ZrSn3C4 [P-43m]
functional: GGA-PBE
conventional cell volume (Z = 1): 132.7 Å³

ordered CdS0.25Se0.5Te0.25 [P4/mmm]
functional: BEEF-vdW
conventional cell volume (8 atoms): 200.5 Å³

MgZrNi2Sb2 [R3m]
functional: SevenNet-0 (machine-learned potential)
conventional cell volume (hexagonal axes): 345.0 Å³
number of atoms in the cell: 18

HfZrO4 [Pc]
functional: GGA-PBEsol
conventional cell volume: 133.4 Å³
number of atoms in the cell: 12

Ta3NbAs4O20 [Pm]
functional: SevenNet-0+D3(BJ) (machine-learned potential)
conventional cell volume: 451.6 Å³
number of formula units Z: 1
volume per atom: 16.13 Å³

HfVO4 [P2/c]
functional: r2SCANh
conventional cell volume (Z = 2): 122.3 Å³
volume per atom: 10.19 Å³

IrNiGeSi [Pmn21]
functional: GGA-PBE
conventional cell volume: 114.2 Å³
number of formula units Z: 2

TiNb2Al9 [C2/m]
functional: GGA-PBEsol
conventional cell volume: 376.7 Å³
number of formula units Z: 2

Sr2InAg4Ga3 [P-4m2]
functional: GGA-PBEsol
conventional cell volume: 220.1 Å³
number of formula units Z: 1
volume per atom: 22.01 Å³

LiYAuAl [F-43m]
functional: vdW-DF
conventional cell volume: 309.3 Å³
number of formula units Z: 4
volume per atom: 19.33 Å³

YPb2TaO6 [Amm2]
functional: SevenNet-l3i5+D3(BJ) (machine-learned potential)
conventional cell volume: 314.8 Å³
number of formula units Z: 2

MnScTiO4 [Imma]
functional: r2SCAN+U
conventional cell volume (Z = 4): 335.7 Å³

YTa4C5 [I4/m]
functional: r²SCAN
conventional cell volume: 236.2 Å³
number of formula units Z: 2

hcp Cd [P63/mmc]
functional: r2SCAN+rVV10
conventional cell volume: 42.40 Å³
number of atoms in the cell: 2
volume per atom: 21.20 Å³

LiAg2SbS4 [I-4]
functional: GGA-PBEsol
conventional cell volume (16 atoms): 360.4 Å³

Sn5ZnSe3Te3 [P3m1]
functional: r²SCAN
conventional cell volume: 435.3 Å³
number of formula units Z: 1

LaGa2Si2 [P-3m1]
functional: WC
conventional cell volume (Z = 1): 107.2 Å³

Y4Co19Ir [P-6m2]
functional: r²SCAN
conventional cell volume (Z = 1): 337.0 Å³

AlOF (aluminum oxyfluoride) [I4/mmm]
functional: r²SCAN
conventional cell volume: 241.0 Å³
number of atoms in the cell: 24

LiInTeI2 [Pmmn]
functional: r2SCAN+rVV10
conventional cell volume: 325.0 Å³
number of atoms in the cell: 10
volume per atom: 32.50 Å³

SnMo3S6Te2 [P3m1]
functional: rev-vdW-DF2
conventional cell volume (Z = 1): 248.6 Å³

Y2PtIn8 [P4/mmm]
functional: r²SCAN
conventional cell volume (11 atoms): 261.7 Å³

Ga5P2AsBi2 [C2]
functional: HSE
conventional cell volume: 497.9 Å³
number of formula units Z: 2

LaNiNb2O7Cl [P4/mmm]
functional: r²SCAN
conventional cell volume (12 atoms): 176.2 Å³